Computed values

Q: What does r2SCAN + SOC give for V2Ir3Pt3 (space group P-6m2)?
A: The Pt orbital moment for magnetization along the c axis is 0.013 μB and the orbital moment per Pt atom (M ∥ a) is 0.008 μB.